Calculated properties

Compound  Symmetry  Method  Root-mean-square Fermi velocity [×10⁶ m/s]  Logarithmic average phonon frequency ω_log [meV]  α²F(ω)/ω-weighted RMS phonon energy [meV]  Electron-phonon coupling constant λ times mean square phonon energy [meV²]  Phonon energy at 50% of the integrated e-ph coupling strength λ [meV]  Maximum phonon energy [meV]
L12 ScRh3  -  r2SCAN  0.46  18  19  160  18  30
Ti3CSe  Cmcm  r2SCAN  0.28  24  33  390  27  84
Y2Ir2Cu  Immm  r2SCAN  0.45  11  13  74  10  28